| Formula | Theory | Remark | Vibrational thermal conductivity at 300 K [W/(m K)] |
|---|---|---|---|
| B16Fe56Si12Ta16 glass | DFT (r2SCAN) | a learned potential made the glass; this method failed its lab check | 0.61 |
| amorphous Fe56B24Si20 | DFT (r2SCAN) | a learned potential made the glass; this method failed its lab check | 0.82 |
| Co0.8Hf0.2 glass | DFT (r2SCAN) | a learned potential made the glass; this method failed its lab check | 0.60 |